DFT results

According to r²SCAN+U, AlMnO$_{3}$ (P$\bar{1}$, #2) (at 600 K) has an a-axis lattice thermal conductivity of a single 100 nm grain of 6.7 W/m·K, a lattice thermal conductivity along the b axis within a single 100 nm grain of 6.4 W/m·K and an intragranular κ$_{lat}$ along the c axis (grain size 100 nm) of 7.2 W/m·K.

According to r²SCAN+rVV10, Ga$_{2}$MgTeSe$_{3}$ (P1, #1) (at 600 K) has an a-axis lattice thermal conductivity of a single 100 nm grain of 1.6 W/m·K, a lattice thermal conductivity along the b axis within a single 100 nm grain of 1.7 W/m·K and an intragranular κ$_{lat}$ along the c axis (grain size 100 nm) of 2.3 W/m·K.

According to DFT (r2SCAN), TiLaSbO$_{6}$ (P312, #149) (at 300 K) has an a-axis lattice thermal conductivity of a single 100 nm grain of 4.1 W/m·K, a lattice thermal conductivity along the b axis within a single 100 nm grain of 4.1 W/m·K and an intragranular κ$_{lat}$ along the c axis (grain size 100 nm) of 3.3 W/m·K.

At the r²SCAN+rVV10 level, PtSn3S8 (R-3m) (at 300 K) shows an a-axis lattice thermal conductivity of a single 100 nm grain of 10 W/m·K, a lattice thermal conductivity along the b axis within a single 100 nm grain of 10 W/m·K and an intragranular κ$_{lat}$ along the c axis (grain size 100 nm) of 0.90 W/m·K.

According to r²SCAN+rVV10, ordered HgGe$_{0.5}$Si$_{0.5}$As$_{2}$ (I$\bar{4}$, #82) (at 300 K) has an a-axis lattice thermal conductivity of a single 100 nm grain of 0.84 W/m·K, a lattice thermal conductivity along the b axis within a single 100 nm grain of 0.84 W/m·K and an intragranular κ$_{lat}$ along the c axis (grain size 100 nm) of 0.68 W/m·K.

According to DFT (r2SCAN), Mg2ZnF6 (Pnnm) (at 600 K) has an a-axis lattice thermal conductivity of a single 100 nm grain of 2.1 W/m·K, a lattice thermal conductivity along the b axis within a single 100 nm grain of 3.7 W/m·K and an intragranular κ$_{lat}$ along the c axis (grain size 100 nm) of 3.3 W/m·K.

At the DFT (r2SCAN) level, Co$_{5}$V$_{4}$As$_{5}$ (I$\bar{4}$, #82) (at 300 K) shows an a-axis lattice thermal conductivity of a single 100 nm grain of 8.9 W/m·K, a lattice thermal conductivity along the b axis within a single 100 nm grain of 8.9 W/m·K and an intragranular κ$_{lat}$ along the c axis (grain size 100 nm) of 10 W/m·K.

At the r²SCAN+U level, ZnMnF6 (R-3) (at 300 K) shows an a-axis lattice thermal conductivity of a single 100 nm grain of 3.6 W/m·K, a lattice thermal conductivity along the b axis within a single 100 nm grain of 3.6 W/m·K and an intragranular κ$_{lat}$ along the c axis (grain size 100 nm) of 4.9 W/m·K.

At the r²SCAN+U level, goethite (ferric oxyhydroxide) (at 600 K) shows an a-axis lattice thermal conductivity of a single 100 nm grain of 3.5 W/m·K, a lattice thermal conductivity along the b axis within a single 100 nm grain of 7.2 W/m·K and an intragranular κ$_{lat}$ along the c axis (grain size 100 nm) of 3.6 W/m·K.

At the r²SCAN+U level, RhFeCa$_{3}$O$_{6}$ (R$\bar{3}$c, #167) (at 600 K) shows an a-axis lattice thermal conductivity of a single 100 nm grain of 1.9 W/m·K, a lattice thermal conductivity along the b axis within a single 100 nm grain of 1.9 W/m·K and an intragranular κ$_{lat}$ along the c axis (grain size 100 nm) of 3.3 W/m·K.

At the DFT (r2SCAN) level, Cu$_{2}$PO$_{4}$F (C2/c, #15) (at 300 K) shows an a-axis lattice thermal conductivity of a single 100 nm grain of 1.4 W/m·K, a lattice thermal conductivity along the b axis within a single 100 nm grain of 1.5 W/m·K and an intragranular κ$_{lat}$ along the c axis (grain size 100 nm) of 1.3 W/m·K.

At the r²SCAN+U level, WTaCaO$_{6}$ (P4$_{2}$nm, #102) (at 600 K) shows an a-axis lattice thermal conductivity of a single 100 nm grain of 3.1 W/m·K, a lattice thermal conductivity along the b axis within a single 100 nm grain of 3.1 W/m·K and an intragranular κ$_{lat}$ along the c axis (grain size 100 nm) of 2.4 W/m·K.

At the DFT (r2SCAN) level, InIr$_{2}$Ta$_{2}$Sb (I$\bar{4}$2d, #122) (at 600 K) shows an a-axis lattice thermal conductivity of a single 100 nm grain of 5.4 W/m·K, a lattice thermal conductivity along the b axis within a single 100 nm grain of 5.4 W/m·K and an intragranular κ$_{lat}$ along the c axis (grain size 100 nm) of 4.9 W/m·K.

At the r²SCAN+U level, CrAsO4 (Pnma) (at 600 K) shows an a-axis lattice thermal conductivity of a single 100 nm grain of 5.3 W/m·K, a lattice thermal conductivity along the b axis within a single 100 nm grain of 6.5 W/m·K and an intragranular κ$_{lat}$ along the c axis (grain size 100 nm) of 5.5 W/m·K.

According to r²SCAN+rVV10, Nd$_{4}$N$_{2}$Te$_{3}$ (Pnma, #62) (at 300 K) has an a-axis lattice thermal conductivity of a single 100 nm grain of 0.79 W/m·K, a lattice thermal conductivity along the b axis within a single 100 nm grain of 1.4 W/m·K and an intragranular κ$_{lat}$ along the c axis (grain size 100 nm) of 0.80 W/m·K.

At the r²SCAN+rVV10 level, FeBa$_{12}$Si$_{3}$S$_{20}$ (Pm, #6) (at 300 K) shows an a-axis lattice thermal conductivity of a single 100 nm grain of 0.76 W/m·K, a lattice thermal conductivity along the b axis within a single 100 nm grain of 0.86 W/m·K and an intragranular κ$_{lat}$ along the c axis (grain size 100 nm) of 0.71 W/m·K.